Computed values

LiOsF₆ (#148) by DFT (r2SCAN) -> energy above the convex hull 0.0 meV per atom, crystal binding energy relative to isolated atoms 4.24 eV/atom, calculated density 5.16 g/cm³, ΔEf with SOC -2.369 eV/atom
BaSrPb₂Br₈ (#47) by r2SCAN+rVV10 -> energy above the convex hull 41 meV per atom, crystal binding energy relative to isolated atoms 3.59 eV/atom, calculated density 5.22 g/cm³, ΔEf with SOC -1.680 eV/atom
Na₂Ti₃O₇ (#11) by DFT (r2SCAN) -> enthalpy of formation -3.01 eV/atom [observed: formation enthalpy = -850 kcal/mol (298 K)]
Ni₃P(110)/RbHoS₂(10-14) by r2SCAN+rVV10 -> shortest distance across the interface 2.24 angstrom, dipole potential step across the interface 1.68 eV
Mn₂RhSe₄ (#8) by DFT (r2SCAN) -> average volume of manganese atoms by Bader partitioning 11.4 Å^3, average volume of rhodium atoms by Bader partitioning 15.5 Å^3, average volume of selenium atoms by Bader partitioning 25.6 Å^3
KBiCd₂F₈ (#47) by DFT (r2SCAN) -> electric field gradient Vzz at K 2.00 ×10²¹ V/m², ηQ(K) 0.11, magnitude of CQ(K) 2.92 MHz, highest NQR transition frequency for K 1.46 MHz, electric field gradient Vzz at Bi 15.7 ×10²¹ V/m², ηQ(Bi) 0.14
BS (#164) by r2SCAN+rVV10 -> energy above the convex hull 0.0 meV per atom, crystal binding energy relative to isolated atoms 5.17 eV/atom, calculated density 2.56 g/cm³
ZrAs (Fm-3m), (110) surface, ending in half a plane of ZrAs over ZrAs by DFT (r2SCAN) -> surface energy σ 1.08 J m-2